Calculated properties

CuScSe2 (space group No. 156) was studied in PET-OMAD-S+D3(BJ) (machine-learned potential), where its C44 equals 22.52 GPa, its Voigt-Reuss-Hill Poisson ratio ν_VRH equals 0.347, its polycrystalline P-wave velocity equals 4.734 km s⁻¹, its aggregate shear-wave velocity VS equals 2.289 km s⁻¹ and its θD from the mean sound velocity equals 284.8 K.

Within SevenNet-l3i5 (machine-learned potential), GeLiNaO6Te (space group No. 146) is found to have a C44 of 15.82 GPa, a Voigt-Reuss-Hill Poisson ratio ν_VRH of 0.252, a polycrystalline P-wave velocity of 4.787 km s⁻¹, an aggregate shear-wave velocity VS of 2.757 km s⁻¹ and a θD from the mean sound velocity of 394.8 K.